First-principles data

Q: What does r2SCAN give for Zn5Pd6 [Immm, #71]?
A: The mean net atomic charge of Pd from Bader analysis is -0.40 e and the mean net atomic charge of Zn from Bader analysis is 0.47 e.

Q: What does r2SCAN+rVV10 give for Sn2Ge4Te7 [R-3m, #166]?
A: The mean net atomic charge of Sn from Bader analysis is 0.70 e, the mean net atomic charge of Ge from Bader analysis is 0.39 e and the mean net atomic charge of Te from Bader analysis is -0.42 e.

Task: estimate the r2SCAN result for SnIn2Ba [P2_1/m, #11].
Answer: mean net atomic charge of Ba from Bader analysis 1.26 e, mean net atomic charge of In from Bader analysis -0.31 e and mean net atomic charge of Sn from Bader analysis -0.64 e

Q: What does r2SCAN give for CsSO3F [P2_1/c, #14]?
A: The mean net atomic charge of Cs from Bader analysis is 0.94 e, the mean net atomic charge of S from Bader analysis is 4.02 e, the mean net atomic charge of O from Bader analysis is -1.41 e and the mean net atomic charge of F from Bader analysis is -0.73 e.

Task: estimate the r2SCAN+rVV10 result for ordered Mg0.5Cd0.5Te [Pmc2_1, #26].
Answer: mean net atomic charge of Mg from Bader analysis 1.60 e, mean net atomic charge of Cd from Bader analysis 0.62 e and mean net atomic charge of Te from Bader analysis -1.11 e

Task: estimate the r2SCAN+U+rVV10 result for FeCl4 [Cmmm, #65].
Answer: mean net atomic charge of Fe from Bader analysis 1.64 e and mean net atomic charge of Cl from Bader analysis -0.41 e

Q: What does r2SCAN+U give for PuCs2Br2Cl4 [I4/mmm, #139]?
A: The mean net atomic charge of Cs from Bader analysis is 0.89 e, the mean net atomic charge of Pu from Bader analysis is 2.21 e, the mean net atomic charge of Br from Bader analysis is -0.63 e and the mean net atomic charge of Cl from Bader analysis is -0.68 e.

Task: estimate the r2SCAN result for Ti2TaIr [P42/mmc].
Answer: mean net atomic charge of Ti from Bader analysis 1.07 e, mean net atomic charge of Ta from Bader analysis 0.54 e and mean net atomic charge of Ir from Bader analysis -2.68 e

Task: estimate the r2SCAN result for Cu3Ag [C2/c].
Answer: mean net atomic charge of Cu from Bader analysis 0.04 e and mean net atomic charge of Ag from Bader analysis -0.13 e

Q: What does r2SCAN give for YMgAgCd [F-43m]?
A: The mean net atomic charge of Y from Bader analysis is 1.56 e, the mean net atomic charge of Mg from Bader analysis is 1.47 e, the mean net atomic charge of Ag from Bader analysis is -1.58 e and the mean net atomic charge of Cd from Bader analysis is -1.45 e.

Q: What does r2SCAN+rVV10 give for VLi3S4 [P-43m, #215]?
A: The mean net atomic charge of Li from Bader analysis is 0.88 e, the mean net atomic charge of V from Bader analysis is 1.59 e and the mean net atomic charge of S from Bader analysis is -1.06 e.

Task: estimate the r2SCAN result for InNi2Sc4Ge4 [C2/m, #12].
Answer: mean net atomic charge of Sc from Bader analysis 1.52 e, mean net atomic charge of Ni from Bader analysis -0.48 e, mean net atomic charge of In from Bader analysis -0.45 e and mean net atomic charge of Ge from Bader analysis -1.17 e

Q: What does r2SCAN give for Rh4Sc3Ge [P4/mmm, #123]?
A: The mean net atomic charge of Sc from Bader analysis is 1.57 e, the mean net atomic charge of Rh from Bader analysis is -1.18 e and the mean net atomic charge of Ge from Bader analysis is 0.01 e.

Q: What does r2SCAN give for InKGe2O6 [C2/c, #15]?
A: The mean net atomic charge of K from Bader analysis is 0.85 e, the mean net atomic charge of In from Bader analysis is 2.04 e, the mean net atomic charge of Ge from Bader analysis is 2.49 e and the mean net atomic charge of O from Bader analysis is -1.31 e.

Task: estimate the r2SCAN+rVV10 result for AlBa2Se4 [P2_1/m, #11].
Answer: mean net atomic charge of Ba from Bader analysis 1.46 e, mean net atomic charge of Al from Bader analysis 2.20 e and mean net atomic charge of Se from Bader analysis -1.28 e

Task: estimate the r2SCAN result for AuPdNi [P4/nmm, #129].
Answer: mean net atomic charge of Ni from Bader analysis 0.17 e, mean net atomic charge of Pd from Bader analysis -0.12 e and mean net atomic charge of Au from Bader analysis -0.05 e

Q: What does r2SCAN+U give for CoZn2O4 [P4_122, #91]?
A: The mean net atomic charge of Zn from Bader analysis is 1.36 e, the mean net atomic charge of Co from Bader analysis is 1.69 e and the mean net atomic charge of O from Bader analysis is -1.10 e.

Q: What does r2SCAN give for V2Ba2O7 [P-1, #2]?
A: The mean net atomic charge of Ba from Bader analysis is 1.67 e, the mean net atomic charge of V from Bader analysis is 2.22 e and the mean net atomic charge of O from Bader analysis is -1.11 e.

Q: What does r2SCAN give for Fe5Mn [Amm2, #38]?
A: The mean net atomic charge of Mn from Bader analysis is 0.20 e and the mean net atomic charge of Fe from Bader analysis is -0.04 e.

Q: What does r2SCAN give for Pd3Sr2As5 [Ibam, #72]?
A: The mean net atomic charge of Sr from Bader analysis is 1.44 e, the mean net atomic charge of Pd from Bader analysis is -0.35 e and the mean net atomic charge of As from Bader analysis is -0.37 e.

Task: estimate the r2SCAN result for Pt3ScSr2As4 [P-4m2, #115].
Answer: mean net atomic charge of Sr from Bader analysis 1.44 e, mean net atomic charge of Sc from Bader analysis 1.57 e, mean net atomic charge of Pt from Bader analysis -0.87 e and mean net atomic charge of As from Bader analysis -0.46 e

Task: estimate the r2SCAN+rVV10 result for C5H12ClN [P21/c].
Answer: mean net atomic charge of C from Bader analysis 0.03 e, mean net atomic charge of H from Bader analysis 0.14 e, mean net atomic charge of N from Bader analysis -1.13 e and mean net atomic charge of Cl from Bader analysis -0.77 e

Q: What does r2SCAN give for IrCr8 [I4/mmm, #139]?
A: The mean net atomic charge of Cr from Bader analysis is 0.20 e and the mean net atomic charge of Ir from Bader analysis is -1.56 e.

Task: estimate the r2SCAN+rVV10 result for C10H24CuN4O14 [P-1, #2].
Answer: mean net atomic charge of N from Bader analysis -1.24 e, mean net atomic charge of H from Bader analysis 0.40 e, mean net atomic charge of Cu from Bader analysis 1.28 e, mean net atomic charge of C from Bader analysis 1.15 e and mean net atomic charge of O from Bader analysis -1.24 e